First-principles data

Task: estimate the r²SCAN+U result for VMgO3 (No. 2).
Answer: cell volume V 100.0 Å³, number of formula units Z 2 and volume per atom 10.00 Å³

Task: estimate the r²SCAN+rVV10 result for ZnYNa3S4 (No. 160).
Answer: cell volume V (hexagonal axes, Z = 3) 568.1 Å³ and volume per atom 21.04 Å³